According to DFT-PBEsol, a (010) film of Fe5Ni (~15 Å thick ({110} of the parent cubic lattice), outermost Fe replaced by Cr) (remark: doubtful) has a net magnetization of 0.20 μB/atom.

At the HSE06 with spin–orbit coupling level, electrons in monoclinic CoGeS (P21/c) shows a maximum power factor divided by relaxation time at 300 K of 23 ×10¹⁰ W/(m K² s), a maximum power factor divided by relaxation time at 600 K of 50 ×10¹⁰ W/(m K² s) and a maximum power factor divided by relaxation time at 900 K of 72 ×10¹⁰ W/(m K² s).

At the DFT (r2SCAN) level, Ca3RuO6 (P21/c) shows a Ca-3d N(E_F) per eV per Ca atom of 0.046, a Ru-4d N(E_F) per eV per Ru atom of 1.44 and an O-2p N(E_F) per eV per O atom of 0.35.

According to DFT (r2SCAN), HoCuS2 (Pnma) has a 11 component of the elastic stiffness tensor in Voigt notation of 116 GPa, a 12 component of the elastic stiffness tensor in Voigt notation of 48.3 GPa, a 13 component of the elastic stiffness tensor in Voigt notation of 63.8 GPa, a 22 component of the elastic stiffness tensor in Voigt notation of 140 GPa, a 23 component of the elastic stiffness tensor in Voigt notation of 50.6 GPa and a 33 component of the elastic stiffness tensor in Voigt notation of 140 GPa.

According to r2SCAN+rVV10, orthorhombic AsPO4 (Pnma) has a hole effective mass along b of 3.1 mₑ, a m*_h,a of 3.5 mₑ and a hole effective mass along c of 9.3 mₑ.

According to DFT (LDA), tetragonal In2Ga2BAs5 (I-4m2) has a ΔH_f of -0.05 eV atom⁻¹.

According to r2SCAN+rVV10, triclinic C24H24O2S6 (P-1) has a carbon 2p occupation number per atom of 2.7, a DOS-weighted average of E − E_VBM over occupied C 2p states of -6.00 eV, a hydrogen 1s occupation number per atom of 0.7, a DOS-weighted average of E − E_VBM over occupied H 1s states of -6.34 eV, an oxygen 2p occupation number per atom of 4.6 and a DOS-weighted average of E − E_VBM over occupied O 2p states of -4.95 eV.

According to r2SCAN+rVV10, CaF2 (111)/SrAu2O4 (110) has a W_sep of 0.919 J m-2, a shortest nearest-neighbor distance across the interface of 2.03 angstrom and an interfacial dipole energy of -0.604 eV.

According to DFT (r2SCAN), hexagonal NbCrP (P-62m) has a theoretical E_g of 0.00 eV.

At the DFT (r2SCAN) level, tetragonal SrRh2Al2 (P4/nmm) shows a bare Drude plasma energy of 3.54 eV, a minimum Drude plasma frequency over polarization directions of 2.30 eV, a lowest plasmon energy of 13.70 eV, a plasmonic quality factor −ε_1/ε_2 at 633 nm of 0.42, a fraction of incident sunlight absorbed by an opaque specimen of 37 % and a visible light transmittance of a 10 nm film of 27 %.

According to hybrid DFT (HSE06), trigonal RbSrCrCl6 (P-31c) has a theoretical E_g of 4.37 eV.

According to r2SCAN+rVV10, a dilute Sc solute in hexagonal Sb2Te (remark: it replaces Sb) has an enthalpy of dissolution per solute atom at saturation of 0.22 eV and a misfit volume ΔV of -4.5 Å³ per solute atom.